Computed values

1. CsNaSiF6 (F-43m): r²SCAN+rVV10 unit cell volume 572.0 Å³, number of atoms in the cell 36, volume per atom 15.89 Å³
2. CN₃O₂Rb (Pm): HSE06 unit cell volume 151.7 Å³, number of atoms in the cell 7
3. Al2Ga2NAs3 (C2): GFN1-xTB (tight binding) unit-cell volume 312.6 Å³, number of atoms in the cell 16
4. Hg₃S₂Se (C2): PBE+D3(BJ) volume of the unit cell (Z = 4) 590.7 Å³